Compound	Symmetry	Method	Remark	Ratio of bulk modulus to shear modulus	Compressional wave velocity [km s⁻¹]	Sound velocity vT (shear mode) [km s⁻¹]	Average elastic wave velocity vm [km s⁻¹]	θ_Debye [K]	Lower limit of lattice thermal conductivity [W m-1 K-1]
LaZrAl4	F-43m	r²SCAN	metallic, and in good metals electrons carry most of the heat	1.51	6.02	3.57	3.96	433	0.99